Within r2SCAN+rVV10, BaHgGeS4 (space group Ama2) is found to have a magnitude of C$_Q$(Ge) of 16.9 MHz and a highest Ge NQR frequency of 2.75 MHz.
CaSc3Pt4 (space group P4/mmm) was studied in r2SCAN, where its worst-axis ρ$_{0λ}$ equals 13.9 ×10⁻¹⁶ Ω m².
Within r2SCAN, Nb$_2$O$_{15}$P$_4$ (space group P2$_1$, No. 4) is found to have a d$_{NN}$(P–O) of 1.47 Å and a d$_{NN}$(Nb–O) of 1.69 Å.
Within HSE06 with spin–orbit coupling, electrons in Ca$_3$O$_8$V$_2$ (space group C2/m, No. 12) is found to have a Seebeck coefficient S at T = 900 K and doping concentration 1e+18 cm⁻³ of -791 μV/K, a Seebeck coefficient S at T = 900 K and doping concentration 1e+19 cm⁻³ of -593 μV/K, a Seebeck coefficient S at T = 900 K and doping concentration 1e+20 cm⁻³ of -395 μV/K and a Seebeck coefficient S at T = 900 K and doping concentration 1e+21 cm⁻³ of -200 μV/K.
Within r2SCAN with spin–orbit coupling, electrons in AgCF$_3$O$_3$S (space group R$\bar{3}$, No. 148) is found to have a Seebeck coefficient S at T = 900 K and doping concentration 1e+18 cm⁻³ of -644 μV/K, a Seebeck coefficient S at T = 900 K and doping concentration 1e+19 cm⁻³ of -445 μV/K, a Seebeck coefficient S at T = 900 K and doping concentration 1e+20 cm⁻³ of -248 μV/K and a Seebeck coefficient S at T = 900 K and doping concentration 1e+21 cm⁻³ of -69 μV/K.
Within r2SCAN+rVV10, Ba$_2$IrNPd (space group P4/mmm, No. 123) is found to have a plasma frequency of 4.00 eV, an rms electron group velocity at E$_F$ of 5.32 ×10⁵ m/s, a resistivity–mean free path product (ρλ) of 20.7 ×10⁻¹⁶ Ω m², a minimum plasma energy ħω_p of 1.26 eV, a maximum plasma frequency of 6.69 eV and a product of bulk resistivity and mean free path (ρ$_{0λ}$) along the optimal axis of 7.82 ×10⁻¹⁶ Ω m².
Al-site Er in Al$_2$CS (space group I$\bar{4}$2d, No. 122) was studied in r2SCAN with HSE06 band edges, where its ZPL of the conduction-band-to-defect transition (initial charge state +1) equals 1.65 eV, its E$_{rel}$ (e⁻ capture at q = +1) equals 0.49 eV, its average phonon energy for electron capture in charge state +1 equals 42 meV, its lower bound on the HR factor for electron capture at charge +1 equals 11.9, its classical electron capture barrier for charge state +1 equals 0.67 eV and its E$_{em}$ (radiative e⁻ capture, initial charge +1) equals 1.15 eV.
Within r2SCAN+rVV10, Ba2CuGe (space group R3m) is found to have a ⟨V$_{Bader}$⟩(Ba) of 49.1 Å³, a ⟨V$_{Bader}$⟩(Cu) of 20.8 Å³ and a ⟨V$_{Bader}$⟩(Ge) of 30.9 Å³.
Within r2SCAN, N$_2$Nb$_3$ (space group R$\bar{3}$c, No. 167) is found to have a shear modulus of 130 GPa and an E of 339 GPa.
AsLaMn$_2$N$_2$ (space group P2$_1$/m, No. 11) was studied in r2SCAN, where its La 5d partial density of states at the Fermi level per eV per La atom equals 0.076, its La 4f partial density of states at the Fermi level per eV per La atom equals 0.030, its Mn 3d partial density of states at the Fermi level per eV per Mn atom equals 0.37, its As 4s partial density of states at the Fermi level per eV per As atom equals 0.007, its As 4p partial density of states at the Fermi level per eV per As atom equals 0.059 and its N 2p partial density of states at the Fermi level per eV per N atom equals 0.088.
Holes in Mg4TeSe3 (space group R3m) was studied in r2SCAN with spin–orbit coupling, where its peak τ-scaled power factor σS²/τ at 300 K equals 3.7 ×10¹⁰ W/(m K² s), its peak τ-scaled power factor σS²/τ at 600 K equals 6.3 ×10¹⁰ W/(m K² s) and its peak τ-scaled power factor σS²/τ at 900 K equals 8.7 ×10¹⁰ W/(m K² s).
Within r2SCAN, BaLaGaO4 (space group P212121) (remark: signs depend on the cell's orientation) is found to have a r$_{52}$^ion of 0.74 pm/V, a r$_{63}$^ion of 0.72 pm/V and a r$_{41}$^ion of 0.48 pm/V.
CoIrMo$_2$ (space group P4/mmm, No. 123) was studied in PET-OMat-S (machine-learned potential) (remark: without LO-TO splitting), where its ω$_{max}$(Γ) equals 254 1/cm.
Within r2SCAN+U, Ca2VO3 (space group P-3m1) is found to have a bulk modulus K of 137 GPa.
Within r2SCAN, AlF$_6$GaMg (space group P312, No. 149) is found to have a n(F 2p) per atom summed over filled states of 5.7 and a F 2p-band center vs. VBM (occupied states) of -3.94 eV.
Within r2SCAN, Ga$_{12}$La$_4$Rh (space group Im$\bar{3}$m, No. 229) is found to have an imaginary part of the dielectric constant due to interband transitions at 3 eV of 13 and an imaginary part of the dielectric constant due to interband transitions at 5 eV of 8.8.